{"compound": "LaCu2InO4", "space_group": "P-3m1", "method": "vdW-DF-C09", "cell volume (8 atoms) [Å³]": 128.7}